{"compound": "Co₃Ir₄V", "space_group": "I4/mmm", "method": "BLYP", "remark": "another spin order may be lower", "net magnetic moment [μB/formula unit]": 2.62}
{"compound": "Co₄Fe₄SiGe₃", "space_group": "P1̄", "method": "HSE", "remark": "doubtful: the cells may be in different spin or electronic states, so their differences needn't come from the stated change; another spin order may be lower", "net magnetic moment [μB/formula unit]": 15.54}
{"compound": "AgCsCl₂", "space_group": "Pmmm", "method": "r²SCAN", "net magnetic moment [μB/formula unit]": 0.00}
{"compound": "ZrHfO₂Se₂", "space_group": "P2₁", "method": "r²SCAN", "net magnetic moment [μB/formula unit]": 0.00}
{"compound": "VBaSe₂H", "space_group": "P4/mmm", "method": "GGA-PBEsol", "remark": "not the ground state", "net magnetic moment [μB/formula unit]": 0.00}
{"compound": "La₃PbSb₄Se₄S₈", "space_group": "P1", "method": "r2SCAN+rVV10", "net magnetic moment [μB/formula unit]": 0.00}
{"compound": "BaMg₂As₂O₈", "space_group": "R3̄", "method": "r²SCAN", "net magnetic moment [μB/formula unit]": 0.00}
{"compound": "CeCN₂Cl", "space_group": "P2₁/m", "method": "r²SCAN", "net magnetic moment [μB/formula unit]": 0.00}
{"compound": "MgK₂GeTe₄", "space_group": "I4̄2m", "method": "r2SCAN+rVV10", "net magnetic moment [μB/formula unit]": 0.00}
{"compound": "GdYO2", "space_group": "R3m", "method": "r2SCAN+rVV10", "remark": "another spin order may be lower", "net magnetic moment [μB/formula unit]": 7.9}
{"compound": "Al₅VHfSi", "space_group": "Pmm2", "method": "GGA-PBE", "net magnetic moment [μB/formula unit]": 0.00}
{"compound": "NbThKO₅", "space_group": "P4/nmm", "method": "r²SCAN", "net magnetic moment [μB/formula unit]": 0.00}
{"compound": "Ni₂PtMn₃", "space_group": "Pmma", "method": "TM", "remark": "another spin order may be lower", "net magnetic moment [μB/formula unit]": 13.10}
{"compound": "Co₂HoGe₂", "space_group": "I4/mmm", "method": "GGA-PBE", "remark": "4f moments left out", "net magnetic moment [μB/formula unit]": 0.00}
{"compound": "FeSi", "space_group": "P6/mmm", "method": "GGA-PBE", "remark": "other calculations of this phase find no net moment", "net magnetic moment [μB/formula unit]": 1.17}
{"compound": "Na5PuO6", "space_group": "C2/m", "method": "r²SCAN", "net magnetic moment [μB/formula unit]": 1.00}
{"compound": "CaGeSe2", "space_group": "P21/m", "method": "r²SCAN", "net magnetic moment [μB/formula unit]": 0.00}
{"compound": "Re2SSe2Te", "space_group": "P3m1", "method": "PBE+D3(BJ)", "net magnetic moment [μB/formula unit]": 0.29}
{"compound": "VCrK₂N₄", "space_group": "I4̄", "method": "r²SCAN", "net magnetic moment [μB/formula unit]": 1.00}
{"compound": "RhCeC₂", "space_group": "P4₃", "method": "r²SCAN", "net magnetic moment [μB/formula unit]": 0.99}
{"compound": "Pd3PtPb2Bi2", "space_group": "Cm", "method": "r²SCAN", "net magnetic moment [μB/formula unit]": 0.00}
{"compound": "InKP", "space_group": "C2/m", "method": "r2SCAN+rVV10", "net magnetic moment [μB/formula unit]": 0.00}
{"compound": "Ta₂Mo₂S₃Te₅", "space_group": "P3m1", "method": "HSE", "remark": "another spin order may be lower", "net magnetic moment [μB/formula unit]": 1.57}
{"compound": "TiMnGa2", "space_group": "P4/mmm", "method": "r²SCAN", "net magnetic moment [μB/formula unit]": 3.02}
{"compound": "Sr2CuSi", "space_group": "R3m", "method": "r²SCAN", "net magnetic moment [μB/formula unit]": 0.00}
{"compound": "Ca₂As", "space_group": "R3̄m", "method": "rev-vdW-DF2", "net magnetic moment [μB/formula unit]": 0.00}
{"compound": "VZrScF₉", "space_group": "P2/m", "method": "r2SCAN+U", "remark": "the magnetic order is undecided", "net magnetic moment [μB/formula unit]": 3.0}
{"compound": "Ni₅Co₃", "space_group": "P2/m", "method": "r²SCAN", "net magnetic moment [μB/formula unit]": 9.16}
{"compound": "Sc₂Ni₂Te₅", "space_group": "R3̄m", "method": "r2SCAN+rVV10", "net magnetic moment [μB/formula unit]": 0.00}
{"compound": "AlTlTe₂", "space_group": "C2/m", "method": "r2SCAN+rVV10", "net magnetic moment [μB/formula unit]": 0.00}
{"compound": "In₂Fe₄NaSbO₁₂", "space_group": "Pmma", "method": "r2SCAN+U", "net magnetic moment [μB/formula unit]": 0.00}
{"compound": "V₃Ta₃C", "space_group": "I4₁/amd", "method": "r²SCAN", "net magnetic moment [μB/formula unit]": 0.00}